Crystal	Symmetry	Functional	Result
Zr2Al3C4	P63/mmc	r2SCAN	cell volume 215.8 Å³; number of formula units Z 2; volume per atom 11.99 Å³
hexagonal close-packed Ru	-	PBE	cell volume 27.59 Å³; number of atoms in the cell 2
Ta-Co-Ni-Ga compound TaCoNiGa	P-42m	PBEsol	cell volume 204.3 Å³; number of atoms in the cell 16; volume per atom 12.77 Å³
V2AuGe	I-4m2	r2SCAN	cell volume 122.9 Å³; number of atoms in the cell 8; volume per atom 15.36 Å³